orthorhombic MoNb$_{3}$V$_{2}$ (Cmmm)
functional: r²SCAN
cell volume (Z = 4): 391.7 Å³
volume per atom: 16.32 Å³

CuIn6Bi (P4/mmm)
functional: HSE06
cell volume V: 202.9 Å³
number of formula units Z: 1

orthorhombic Au$_{2}$Mg$_{3}$Zn (Cmmm)
functional: PET-OMat-S (machine-learned potential)
unit cell volume: 215.5 Å³
number of formula units Z: 2

Mg4Al3 (P6/mmm)
functional: r²SCAN
unit cell volume (Z = 1): 139.2 Å³

Cs2Hg2Te3 (C2/m)
functional: HSE06
conventional cell volume: 608.4 Å³
number of formula units Z: 2

orthorhombic magnesium orthosilicate (Fddd)
functional: rigid-ion Morse (force field)
unit-cell volume: 610.7 Å³
number of formula units Z: 8

cubic CrZn$_{12}$ (Im$\bar{3}$)
functional: PBEsol
remark: not the ground state
conventional cell volume (Z = 2): 377.4 Å³

Pd3Te4 (R-3m)
functional: r²SCAN+rVV10
unit-cell volume (hexagonal axes): 488.5 Å³
number of atoms in the cell: 21

rhombohedral argon (R$\bar{3}$m)
functional: PET-OMAD-S+D3(BJ) (machine-learned potential)
cell volume (hexagonal axes, 9 atoms): 349.9 Å³
volume per atom: 38.88 Å³

hexagonal B$_{8}$Hf$_{3}$V (P6/mmm)
functional: r²SCAN
unit cell volume (Z = 1): 112.2 Å³

rhombohedral O$_{6}$Rb$_{2}$SrTe$_{2}$ (R$\bar{3}$)
functional: r²SCAN
volume of the conventional unit cell (hexagonal axes): 677.8 Å³
number of formula units Z: 3
volume per atom: 20.54 Å³

hexagonal CaCu$_{2}$Pt$_{3}$ (P6/mmm)
functional: PBEsol
unit cell volume: 99.82 Å³
number of atoms in the cell: 6